Calculated properties

Fe2AlO4 spinel | DFT (PBEsol) | cell volume V (56 atoms): 561.0 Å³ | volume per atom: 10.02 Å³
FePdNi in I4mm, no. 107 | DFT (r2SCAN) | cell volume V: 75.62 Å³ | number of atoms in the cell: 6 | volume per atom: 12.60 Å³